Calculated properties

| crystal | symmetry | method | remark | calculated band-gap energy [eV] |
|---|---|---|---|---|
| Hg3TeS2 | Cc | HSE06 | without spin-orbit coupling | 0.1 |